First-principles data

Li$_2$SeO$_4$·H$_2$O (space group P1, triclinic); r²SCAN; maximum thickness-extensional electromechanical coupling k_t²: 9.5 %; maximum longitudinal piezoelectric constant e$_{33}$: 0.47 C m⁻²; maximum effective transverse piezoelectric coefficient e$_{31}$,f: 0.43 C m⁻²; maximum piezoelectric energy-harvesting FOM (e$_{31}$,f)²/(ε_0ε_r): 4.0 GPa; hydrostatic piezoelectric strain constant: 5.6 pC/N; highest piezoelectric coupling k² for thickness-shear vibration: 12.4 %
Ba1 Ga1 La1 O4 (space group I4mm, tetragonal); r²SCAN; maximum thickness-extensional electromechanical coupling k_t²: 2.0 %; largest d$_{33}$ over all crystal orientations: 10.0 pC/N; maximum longitudinal piezoelectric constant e$_{33}$: 1.21 C m⁻²; maximum effective transverse piezoelectric coefficient e$_{31}$,f: 1.89 C m⁻²; maximum piezoelectric voltage constant g$_{33}$: 29.0 mV m/N; maximum piezoelectric energy-harvesting FOM (e$_{31}$,f)²/(ε_0ε_r): 11.0 GPa
Ca1 H6 Ir1 Rb1 (space group P6$_3$mc, hexagonal); r²SCAN; maximum thickness-extensional electromechanical coupling k_t²: 14.6 %; largest d$_{33}$ over all crystal orientations: 28.9 pC/N; maximum longitudinal piezoelectric constant e$_{33}$: 0.37 C m⁻²; maximum effective transverse piezoelectric coefficient e$_{31}$,f: 0.36 C m⁻²; maximum piezoelectric voltage constant g$_{33}$: 455.0 mV m/N; maximum piezoelectric energy-harvesting FOM (e$_{31}$,f)²/(ε_0ε_r): 2.0 GPa
CsNa2PS4 (space group Pmn21); r2SCAN+rVV10; maximum thickness-extensional electromechanical coupling k_t²: 3.4 %; maximum longitudinal piezoelectric constant e$_{33}$: 0.28 C m⁻²; maximum effective transverse piezoelectric coefficient e$_{31}$,f: 0.80 C m⁻²; maximum piezoelectric energy-harvesting FOM (e$_{31}$,f)²/(ε_0ε_r): 6.2 GPa; minimum principal strain per unit electric field along the polar axis: -6.1 pC/N
Na2MgSiS4 (space group I-4); r²SCAN; maximum thickness-extensional electromechanical coupling k_t²: 7.3 %; maximum longitudinal piezoelectric constant e$_{33}$: 0.56 C m⁻²; maximum effective transverse piezoelectric coefficient e$_{31}$,f: 1.41 C m⁻²; maximum piezoelectric energy-harvesting FOM (e$_{31}$,f)²/(ε_0ε_r): 19.7 GPa; hydrostatic piezoelectric strain constant: 0.0 pC/N; highest piezoelectric coupling k² for thickness-shear vibration: 38.1 %
ordered Ge$_{0.25}$Si$_{0.75}$O$_2$ (space group C2, monoclinic); r²SCAN; maximum thickness-extensional electromechanical coupling k_t²: 0.5 %; largest d$_{33}$ over all crystal orientations: 1.4 pC/N; maximum longitudinal piezoelectric constant e$_{33}$: 0.09 C m⁻²; maximum effective transverse piezoelectric coefficient e$_{31}$,f: 0.11 C m⁻²; maximum piezoelectric voltage constant g$_{33}$: 36.7 mV m/N; maximum piezoelectric energy-harvesting FOM (e$_{31}$,f)²/(ε_0ε_r): 0.3 GPa